Computed values

| Formula | Space group | Case | Functional | Remark | Result |
|---|---|---|---|---|---|
| triclinic Cu1 O8 V3 | P-1, No. 2 | T = 600 K | DFT-r2SCAN | - | lattice thermal conductivity within one 100 nm grain (a) 3.3 W/(m K); lattice thermal conductivity within one 100 nm grain (b) 3.0 W/(m K); lattice thermal conductivity within one 100 nm grain (c) 2.4 W/(m K) |
| monoclinic Ca4 P8 Sr1 | C2/m, No. 12 | T = 600 K | DFT-r2SCAN | - | lattice thermal conductivity within one 100 nm grain (a) 1.7 W/(m K); lattice thermal conductivity within one 100 nm grain (b) 1.4 W/(m K); lattice thermal conductivity within one 100 nm grain (c) 2.0 W/(m K) |
| hexagonal Co3 Mg2 O8 | P6_3mc, No. 186 | T = 300 K | r²SCAN+U | - | lattice thermal conductivity within one 100 nm grain (a) 15 W/(m K); lattice thermal conductivity within one 100 nm grain (b) 15 W/(m K); lattice thermal conductivity within one 100 nm grain (c) 6.0 W/(m K) |
| monoclinic Mn2 Se6 V1 | C2/m, No. 12 | T = 300 K | r²SCAN+rVV10 | metallic, and in good metals electrons carry most of the heat; the lattice part leaves out scattering by electrons, so may be too high | lattice thermal conductivity within one 100 nm grain (a) 2.1 W/(m K); lattice thermal conductivity within one 100 nm grain (b) 6.1 W/(m K); lattice thermal conductivity within one 100 nm grain (c) 1.8 W/(m K) |
| orthorhombic dicalcium lead tetraoxide | Pbam, No. 55 | T = 300 K | DFT-r2SCAN | - | lattice thermal conductivity within one 100 nm grain (a) 3.8 W/(m K); lattice thermal conductivity within one 100 nm grain (b) 3.9 W/(m K); lattice thermal conductivity within one 100 nm grain (c) 8.0 W/(m K) |
| rhombohedral Re6 S11 Sr2 | R-3c, No. 167 | T = 300 K | DFT-r2SCAN | - | lattice thermal conductivity within one 100 nm grain (a) 1.0 W/(m K); lattice thermal conductivity within one 100 nm grain (b) 1.0 W/(m K); lattice thermal conductivity within one 100 nm grain (c) 1.7 W/(m K) |
| tetragonal Ni4 Sb4 Ti1 Zr2 | I-42m, No. 121 | T = 300 K | DFT-r2SCAN | - | lattice thermal conductivity within one 100 nm grain (a) 4.9 W/(m K); lattice thermal conductivity within one 100 nm grain (b) 4.9 W/(m K); lattice thermal conductivity within one 100 nm grain (c) 4.2 W/(m K) |
| 6H-A phase of Ba3NiSb2O9 | - | T = 600 K | r²SCAN+U | - | lattice thermal conductivity within one 100 nm grain (a) 1.3 W/(m K); lattice thermal conductivity within one 100 nm grain (b) 1.3 W/(m K); lattice thermal conductivity within one 100 nm grain (c) 1.3 W/(m K) |
| tetragonal Ge2 Na2 Se6 Zn1 | I4/mcm, No. 140 | T = 300 K | r²SCAN+rVV10 | - | lattice thermal conductivity within one 100 nm grain (a) 0.59 W/(m K); lattice thermal conductivity within one 100 nm grain (b) 0.59 W/(m K); lattice thermal conductivity within one 100 nm grain (c) 1.4 W/(m K) |
| rhombohedral cadmium monosulfide | R3m, No. 160 | T = 300 K | r²SCAN+rVV10 | - | lattice thermal conductivity within one 100 nm grain (a) 5.0 W/(m K); lattice thermal conductivity within one 100 nm grain (b) 5.0 W/(m K); lattice thermal conductivity within one 100 nm grain (c) 4.3 W/(m K) |
| orthorhombic Ba2 F2 Se3 Sn1 | Pnma, No. 62 | T = 300 K | r²SCAN+rVV10 | - | lattice thermal conductivity within one 100 nm grain (a) 1.8 W/(m K); lattice thermal conductivity within one 100 nm grain (b) 1.4 W/(m K); lattice thermal conductivity within one 100 nm grain (c) 1.3 W/(m K) |
| trigonal Ba3 S1 Se2 | P-3m1, No. 164 | T = 600 K | r²SCAN+rVV10 | - | lattice thermal conductivity within one 100 nm grain (a) 2.0 W/(m K); lattice thermal conductivity within one 100 nm grain (b) 2.0 W/(m K); lattice thermal conductivity within one 100 nm grain (c) 1.9 W/(m K) |
| RbGdTe4 | P4/nbm | at 300 K | r²SCAN+rVV10 | - | lattice thermal conductivity within one 100 nm grain (a) 1.4 W/(m K); lattice thermal conductivity within one 100 nm grain (b) 1.4 W/(m K); lattice thermal conductivity within one 100 nm grain (c) 0.47 W/(m K) |
| monoclinic gadolinium disilicate | C2/m, No. 12 | T = 300 K | DFT-r2SCAN | - | lattice thermal conductivity within one 100 nm grain (a) 5.8 W/(m K); lattice thermal conductivity within one 100 nm grain (b) 2.8 W/(m K); lattice thermal conductivity within one 100 nm grain (c) 4.0 W/(m K) |
| CdSnSbAs | I212121 | at 600 K | r²SCAN+rVV10 | - | lattice thermal conductivity within one 100 nm grain (a) 1.2 W/(m K); lattice thermal conductivity within one 100 nm grain (b) 1.3 W/(m K); lattice thermal conductivity within one 100 nm grain (c) 1.1 W/(m K) |
| BaIn2F8 | C2/m | at 300 K | DFT-r2SCAN | - | lattice thermal conductivity within one 100 nm grain (a) 2.6 W/(m K); lattice thermal conductivity within one 100 nm grain (b) 2.0 W/(m K); lattice thermal conductivity within one 100 nm grain (c) 3.0 W/(m K) |
| Mg3Mn2O8 | Cmce | at 600 K | r²SCAN+U | - | lattice thermal conductivity within one 100 nm grain (a) 3.8 W/(m K); lattice thermal conductivity within one 100 nm grain (b) 3.1 W/(m K); lattice thermal conductivity within one 100 nm grain (c) 3.8 W/(m K) |
| Cu2CdSiSe3S | Cm | at 300 K | DFT-r2SCAN | - | lattice thermal conductivity within one 100 nm grain (a) 1.7 W/(m K); lattice thermal conductivity within one 100 nm grain (b) 1.6 W/(m K); lattice thermal conductivity within one 100 nm grain (c) 1.4 W/(m K) |
| trigonal Ba2 Sb2 Sr1 | P-3m1, No. 164 | T = 300 K | r²SCAN+rVV10 | - | lattice thermal conductivity within one 100 nm grain (a) 0.80 W/(m K); lattice thermal conductivity within one 100 nm grain (b) 0.80 W/(m K); lattice thermal conductivity within one 100 nm grain (c) 0.85 W/(m K) |
| triclinic B1 Cs1 O8 P2 Zn1 | P-1, No. 2 | T = 300 K | DFT-r2SCAN | - | lattice thermal conductivity within one 100 nm grain (b) 0.82 W/(m K) |
| tetragonal Ca1 Mn1 O6 Ti2 | P4_2mc, No. 105 | T = 600 K | r²SCAN+U | - | lattice thermal conductivity within one 100 nm grain (a) 2.6 W/(m K); lattice thermal conductivity within one 100 nm grain (b) 2.6 W/(m K); lattice thermal conductivity within one 100 nm grain (c) 2.1 W/(m K) |
| SrVHTeO6 | P21/c | at 300 K | DFT-r2SCAN | - | lattice thermal conductivity within one 100 nm grain (a) 1.1 W/(m K); lattice thermal conductivity within one 100 nm grain (b) 2.1 W/(m K); lattice thermal conductivity within one 100 nm grain (c) 0.91 W/(m K) |
| orthorhombic Ca1 S4 Y2 | Pnma, No. 62 | T = 300 K | DFT-r2SCAN | - | lattice thermal conductivity within one 100 nm grain (a) 1.8 W/(m K); lattice thermal conductivity within one 100 nm grain (b) 4.0 W/(m K); lattice thermal conductivity within one 100 nm grain (c) 1.7 W/(m K) |
| Ca4SnTe5 | I4/mmm | at 300 K | r²SCAN+rVV10 | - | lattice thermal conductivity within one 100 nm grain (a) 3.5 W/(m K); lattice thermal conductivity within one 100 nm grain (b) 3.5 W/(m K); lattice thermal conductivity within one 100 nm grain (c) 1.5 W/(m K) |